Crystal; Space group; Theory; Remark; Result
monoclinic Ba8V7O22; C2/m; r2SCAN+U; the magnetic order is undecided; "largest site-resolved magnetic moment 1.52 Bohr magnetons; magnetisation μ0M 0.15 T; energy gain of the FM state over the most stable alternative spin configuration 1 meV per magnetic atom"
antiperovskite Mn3IrN; Pm-3m; r²SCAN; -; "largest site-resolved magnetic moment 3.18 Bohr magnetons; magnetisation μ0M 0.00 T; spin polarization ratio at the Fermi energy (absolute value) 0.00 %; energy gain of the FM state over the most stable alternative spin configuration -235 meV per magnetic atom"
tetragonal manganese monofluoride; P-4m2; r2SCAN+U+rVV10; -; "largest site-resolved magnetic moment 4.13 Bohr magnetons; magnetisation μ0M 0.00 T; spin polarization ratio at the Fermi energy (absolute value) 0.00 %; energy gain of the FM state over the most stable alternative spin configuration -46 meV per magnetic atom"
tetragonal Nb2VO6; P42/mnm; r2SCAN+U; -; "largest site-resolved magnetic moment 2.04 Bohr magnetons; magnetisation μ0M 0.00 T; energy gain of the FM state over the most stable alternative spin configuration -13 meV per magnetic atom"
ZnMnSnO4; P4122; r²SCAN; -; "largest site-resolved magnetic moment 4.03 Bohr magnetons; magnetisation μ0M 0.00 T; energy gain of the FM state over the most stable alternative spin configuration -22 meV per magnetic atom"
orthorhombic CaCo5As3; Cmcm; r²SCAN; -; "largest site-resolved magnetic moment 1.31 Bohr magnetons; magnetisation μ0M 0.00 T; spin polarization ratio at the Fermi energy (absolute value) 0.00 %; energy gain of the FM state over the most stable alternative spin configuration -17 meV per magnetic atom"
YNiSi; P4/nmm; r²SCAN; the magnetic order is undecided; "largest site-resolved magnetic moment 0.04 Bohr magnetons; magnetisation μ0M 0.03 T; spin polarization ratio at the Fermi energy (absolute value) 6 %; energy gain of the FM state over the most stable alternative spin configuration 0.0 meV per magnetic atom"
La3Sm2ErTh5O17; R3m; r2SCAN0; 4f moments left out; "largest site-resolved magnetic moment 0.22 Bohr magnetons; magnetisation μ0M 0.05 T"
monoclinic Mn6Ga2Ge; C2/m; r²SCAN; -; "largest site-resolved magnetic moment 3.63 Bohr magnetons; magnetisation μ0M 0.00 T; spin polarization ratio at the Fermi energy (absolute value) 0.00 %; energy gain of the FM state over the most stable alternative spin configuration -113 meV per magnetic atom"
monoclinic Mn2Sn3O8; C2/m; r²SCAN; -; "largest site-resolved magnetic moment 4.09 Bohr magnetons; magnetisation μ0M 0.00 T; energy gain of the FM state over the most stable alternative spin configuration -3 meV per magnetic atom"
CoPt2; I4/mmm; r²SCAN; -; "largest site-resolved magnetic moment 2.26 Bohr magnetons; magnetisation μ0M 0.76 T; spin polarization ratio at the Fermi energy (absolute value) 45 %; energy gain of the FM state over the most stable alternative spin configuration 39 meV per magnetic atom"
monoclinic Cu3RuO4; C2/m; r²SCAN; the magnetic order is undecided; "largest site-resolved magnetic moment 1.04 Bohr magnetons; magnetisation μ0M 0.00 T; spin polarization ratio at the Fermi energy (absolute value) 0.00 %; energy gain of the FM state over the most stable alternative spin configuration -52 meV per magnetic atom"